Simulation summary

## HfS3Se3V2 (P3m1)
rVV10 results
remark: another spin order may be lower
total spin moment: 2.11 μB per formula unit

## trirutile NiO6Ta2
optB86b-vdW results
remark: in its own antiferromagnetic order
net magnetic moment: 0.00 μB per formula unit

## Pd2Co3In3 (P-62m)
DFT-r2SCAN results
remark: another spin order may be lower
total spin moment per formula unit: 5.12 μB

## Fe11Co5 intermetallic (P4/mmm)
DFT-r2SCAN results
total spin moment: 38.78 μB/formula unit

## In7AlAs8 (indium aluminum arsenide) (P3m1)
r2SCAN+rVV10 results
total magnetic moment: 0.00 μB per formula unit

## Mo8SbSi15 (P4mm)
DFT-r2SCAN results
magnetic moment: 0.00 μB per formula unit

## Ca7Al4Ge6 (calcium aluminum germanide) (C2/m)
DFT-r2SCAN results
total magnetic moment: 0.00 μB per formula unit

## GaAl(BO3)2 (R-3)
DFT-r2SCAN results
total spin moment: 0.00 μB per formula unit

## CaIn2P2 (calcium indium phosphide) (P6_3/mmc)
r2SCAN+rVV10 results
net magnetic moment: 0.00 μB per formula unit

## CeThN2BrCl (P4mm)
DFT-r2SCAN results
magnetic moment: 0.00 μB/formula unit

## BaZrNbSe5 (barium zirconium niobium selenide) (P1)
DFT-r2SCAN results
magnetic moment: 0.00 μB/formula unit

## Hg11Cd12FeO24 (mercury cadmium iron oxide) (C2/m)
DFT-r2SCAN results
remark: the magnetic order is undecided
total magnetic moment: 4.00 μB/formula unit